First-principles data

Calculations on Ti7Cr2O17 (space group No. 2) with r²SCAN+U shifted to the HSE06 gap yield a static refractive index n(0) of 2.38, a high-frequency dielectric constant ε_∞ of 5.65, an optical constant n at 589 nm of 2.49, a birefringence Δn at long wavelengths of 0.154, a birefringence Δn at 589 nm of 0.168 and an Abbe value of 15.
With r²SCAN shifted to the HSE06 gap, we obtain for Nb3NaO8 (space group No. 72) a static refractive index n(0) of 2.29, a high-frequency dielectric constant ε_∞ of 5.26, an optical constant n at 589 nm of 2.37, a birefringence Δn at long wavelengths of 0.078, a birefringence Δn at 589 nm of 0.092 and an Abbe value of 23.
With r²SCAN shifted to the HSE06 gap, we obtain for NbZrO4 (space group No. 65) a static refractive index n(0) of 2.86, a high-frequency dielectric constant ε_∞ of 8.18, an optical constant n at 589 nm of 2.04, a birefringence Δn at long wavelengths of 1.048, a birefringence Δn at 589 nm of 2.631 and a photon energy hν at the 1 per micron onset of direct absorption of 1.59 eV.
Calculations on NpZn2RbBr8 (space group No. 148) with r²SCAN+rVV10 shifted to the HSE06 gap yield a static refractive index n(0) of 1.81, a high-frequency dielectric constant ε_∞ of 3.26, an optical constant n at 589 nm of 1.84, a birefringence Δn at long wavelengths of 0.029, a birefringence Δn at 589 nm of 0.033 and an Abbe value of 35.
With r²SCAN+rVV10 shifted to the HSE06 gap, we obtain for CdCaTl2Cl6 (space group No. 99) a static refractive index n(0) of 1.85, a high-frequency dielectric constant ε_∞ of 3.41, an optical constant n at 589 nm of 1.89, a birefringence Δn at long wavelengths of 0.007, a birefringence Δn at 589 nm of 0.008 and an Abbe value of 31.
With r²SCAN+rVV10 shifted to the HSE06 gap, we obtain for C21H16NOP (space group No. 2) a static refractive index n(0) of 1.87, a high-frequency dielectric constant ε_∞ of 3.50, an optical constant n at 589 nm of 1.95, a birefringence Δn at long wavelengths of 0.262, a birefringence Δn at 589 nm of 0.334 and an Abbe value of 13.
Calculations on WCs2OCl5 (space group No. 107) with r²SCAN+U+rVV10 shifted to the HSE06 gap yield a static refractive index n(0) of 1.86, a high-frequency dielectric constant ε_∞ of 3.45, an optical constant n at 589 nm of 1.91, a birefringence Δn at long wavelengths of 0.026, a birefringence Δn at 589 nm of 0.027 and an Abbe value of 19.
Calculations on Mn2K3Br3Cl4 (space group No. 71) with r²SCAN+U+rVV10 shifted to the HSE06 gap yield a static refractive index n(0) of 1.74, a high-frequency dielectric constant ε_∞ of 3.01, an optical constant n at 589 nm of 1.77, a birefringence Δn at long wavelengths of 0.029, a birefringence Δn at 589 nm of 0.034 and an Abbe value of 32.
Calculations on WZn2AgO6 (space group No. 1) with r²SCAN shifted to the HSE06 gap yield a static refractive index n(0) of 2.37, a high-frequency dielectric constant ε_∞ of 5.62, an optical constant n at 589 nm of 3.14, a birefringence Δn at long wavelengths of 0.458, a birefringence Δn at 589 nm of 1.763 and a photon energy hν at the 1 per micron onset of direct absorption of 2.07 eV.
With r²SCAN+rVV10 shifted to the HSE06 gap, we obtain for C2H18CdN2O12S2 (space group No. 2) a static refractive index n(0) of 1.54, a high-frequency dielectric constant ε_∞ of 2.38, an optical constant n at 589 nm of 1.55, a birefringence Δn at long wavelengths of 0.017, a birefringence Δn at 589 nm of 0.017 and an Abbe value of 81.
Calculations on C20H22Br2I2N8O4S2 (space group No. 2) with r²SCAN+rVV10 shifted to the HSE06 gap yield a static refractive index n(0) of 1.90, a high-frequency dielectric constant ε_∞ of 3.63, an optical constant n at 589 nm of 2.00, a birefringence Δn at long wavelengths of 0.428, a birefringence Δn at 589 nm of 0.575 and an Abbe value of 11.
With r²SCAN shifted to the HSE06 gap, we obtain for FrTl4F5 (space group C2/m) a static refractive index n(0) of 1.92, a high-frequency dielectric constant ε_∞ of 3.70, an optical constant n at 589 nm of 1.99, a birefringence Δn at long wavelengths of 0.005, a birefringence Δn at 589 nm of 0.006 and an Abbe value of 19.
With r²SCAN shifted to the HSE06 gap, we obtain for GaIn2Cu3Se6 (space group No. 5) a static refractive index n(0) of 2.98, a high-frequency dielectric constant ε_∞ of 8.88, an optical constant n at 589 nm of 3.19, a birefringence Δn at long wavelengths of 0.040, a birefringence Δn at 589 nm of 0.063 and a photon energy hν at the 1 per micron onset of direct absorption of 0.98 eV.
Calculations on Li3FeCO7P (space group No. 11) with r²SCAN+U shifted to the HSE06 gap yield a static refractive index n(0) of 1.64, a high-frequency dielectric constant ε_∞ of 2.71, an optical constant n at 589 nm of 1.66, a birefringence Δn at long wavelengths of 0.082, a birefringence Δn at 589 nm of 0.086 and an Abbe value of 59.
With r²SCAN+rVV10 shifted to the HSE06 gap, we obtain for LiTcO4·3H2O (space group No. 186) a static refractive index n(0) of 1.83, a high-frequency dielectric constant ε_∞ of 3.34, an optical constant n at 589 nm of 1.88, a birefringence Δn at long wavelengths of 0.034, a birefringence Δn at 589 nm of 0.033 and an Abbe value of 24.
With r²SCAN+rVV10 shifted to the HSE06 gap, we obtain for AuAgK2Cl6 (space group No. 12) a static refractive index n(0) of 2.74, a high-frequency dielectric constant ε_∞ of 7.48, a birefringence Δn at long wavelengths of 1.371, a birefringence Δn at 589 nm of 1.481 and a photon energy hν at the 1 per micron onset of direct absorption of 1.12 eV.